Computed values

Boltzmann equation in r2SCAN gives KZn2ScO4 in R-3m (temperature: 300) a mean lattice thermal conductivity at 300 K by the Boltzmann equation in r2SCAN of 13.68 W/(m K), a lattice thermal conductivity in r2SCAN at 300 K in the worst direction of 7.03 W/(m K), a ratio of the lattice thermal conductivity in r2SCAN at 300 K in the best direction to that in the worst of 2.4, a mean width of the phonons, as a share of their frequency, in r2SCAN at 300 K of 1.8 % and a share of the lattice thermal conductivity that is tunnelling between modes at 300 K by the Boltzmann equation in r2SCAN of 1.94 %.
r2SCAN+U gives Ag2CuFeF7 in C2/c a rms displacement at 298 K (Fe, a) of 0.085 Å, a rms displacement at 298 K (Fe, b) of 0.099 Å, a rms displacement at 298 K (Fe, c) of 0.081 Å, a rms displacement at 298 K (F, a) of 0.146 Å, a rms displacement at 298 K (F, b) of 0.149 Å and a rms displacement at 298 K (F, c) of 0.139 Å.
r2SCAN+U gives triclinic SrAcFeTaO6 in P1 a volume of 13.3 Å³/atom.
GLLB-SC predicts that cotunnite HfO2 in Pnma (-3% isotropic strain within the (001) plane) has a calculated band gap of 5.90 eV. When HfO2 (phase not stated) is measured, the band gap is 5.6 eV (approximate, gate dielectric).
GW (G0W0@HSE06) gives TlBiCl6 in R-3m a calculated band gap of 3.31 eV.
r²SCAN predicts that monoclinic ScAg5 in C2/m (-1% isotropic strain within the (010) plane) has a density of states within about 0.2 eV of the Fermi level of 0.453 states/eV per atom, an energy relative to the unstrained cell of 0.497 meV/atom and a mean in-plane stress, positive in tension of -0.471 GPa.
r²SCAN gives tetragonal YNi2Al2 in I4/mmm an electrons per atom (filled shells, Y 4d) of 2.1, a band centre from the Fermi level (filled shells, Y 4d) of -2.41 eV, an electrons per atom (filled shells, Ni 3d) of 8.9, a band centre from the Fermi level (filled shells, Ni 3d) of -2.11 eV, an electrons per atom (filled shells, Al 3p) of 2.3 and a band centre from the Fermi level (filled shells, Al 3p) of -3.35 eV.
r²SCAN gives orthorhombic MgRh2P in Pnma a share of the positive part of the expansion at 300 K that modes with a negative Grüneisen parameter cancel, by r2SCAN of 0.00 %, a mean linear thermal expansion at 300 K in the full quasi-harmonic approximation by r2SCAN of 12.3 10⁻⁶/K and an adiabatic warming under pressure at 300 K by r2SCAN of 3.88 K/GPa.
r2SCAN+rVV10 shifted to the HSE06 gap gives triclinic C9H10N4O2S in P-1 a refractive index at long wavelengths of 2.07, an electronic permittivity of 4.28, a refractive index at 589 nm of 2.65, a birefringence at long wavelengths of 0.985, a birefringence at 589 nm of 2.045 and an onset of direct absorption at 1 per μm of 2.13 eV.
r²SCAN predicts that a (12-32) slab of rhombohedral Mg3WO6 in R-3 has a surface energy of 1.17 J/m2.
r2SCAN+rVV10 predicts that orthorhombic YCuGeTe3 in Pnma has a volume of 27.5 Å³/atom.
r²SCAN gives tetragonal TiRh4Zn2Si in P4/mmm a unscreened plasma energy of free electrons of 3.84 eV, a least unscreened plasma energy over polarisations of 3.58 eV, a lowest plasmon of 17.58 eV, a sunlight absorbed by an opaque piece of 48 %, a daylight through a 10 nm film of 18 % and a width of hyperbolic range of 0.00 eV.
r²SCAN gives Ba2RhO5 in Pnma an energy above hull of 13 meV/atom, a cohesive energy of 4.90 eV/atom and a density of 6.36 g/cm³.
r2SCAN with HSE06 band edges gives a Mg self-interstitial in post-perovskite MgGeO3 in Cmcm (in the growth regime where the defect forms most readily) a formation energy with Fermi level at valence band top (charge +2) of -0.38 eV and a formation energy with Fermi level at valence band top (charge 0) of 7.30 eV.
r2SCAN+rVV10 predicts that rhombohedral As3Se2 in R-3m has a states at the Fermi level per eV per atom of its element (As 4s) of 0.10, a states at the Fermi level per eV per atom of its element (As 4p) of 0.17 and a states at the Fermi level per eV per atom of its element (Se 4p) of 0.58.
r2SCAN+D3(BJ) gives monoclinic Se in C2/m (at p = 3 GPa) a lowest optical phonon at the zone centre (negative if imaginary) of 28.49 cm⁻¹.
r²SCAN predicts that the (010) surface of Cd2P2O7 in P-1 (ending in half a plane of O over O, from the bulk band edges) has a surface electron affinity of 4.41 eV.
r²SCAN predicts that a (11-20) slab of rhombohedral Zr8O3N9 in R-3 has a surface energy of 1.44 J/m2.
HSE gives tetragonal Nb5Pt2 in I4/mmm a calculated band gap of 0.00 eV.
SevenNet-l3i5 (machine-learned potential) predicts that trigonal Ba2CaSe3 in P-3m1 has a lowest optical phonon at the zone centre (negative if imaginary) of 54.15 cm⁻¹.
r²SCAN predicts that orthorhombic CoInSn in Fddd has a states at the Fermi level per eV per atom of its element (Co 3d) of 0.93, a states at the Fermi level per eV per atom of its element (In 5s) of 0.051, a states at the Fermi level per eV per atom of its element (In 5p) of 0.21, a states at the Fermi level per eV per atom of its element (Sn 5s) of 0.054 and a states at the Fermi level per eV per atom of its element (Sn 5p) of 0.20.
HSE predicts that cubic Mg6SnS8 in Fm-3m has a volume of 18.9 Å³/atom.
optPBE-vdW gives a neutral vacant Rh site in cubic VRhSb in F-43m (24-atom simulation cell) a density of states within about 0.4 eV of the Fermi level of 0.780 states/eV per atom, a spin polarisation near the Fermi level of 66.18 %, a net spin moment of the cell of 8.999 μB and a largest spin moment on one atom of 2.008 μB.
r2SCAN+rVV10 gives tetragonal K4OI2 in I4/mmm a field gradient Vzz (O) of 0.41 ×10²¹ V/m², a field gradient's asymmetry (O) of 0.00, a quadrupole coupling size (O) of 0.256 MHz, a highest NQR line (O) of 0.077 MHz, a field gradient Vzz (I) of -1.94 ×10²¹ V/m² and a field gradient's asymmetry (I) of 0.00.